Task: estimate the r²SCAN result for SrGe(BO₃)₂ in P2₁/c.
Answer: magnetic moment per formula unit 0.00 μB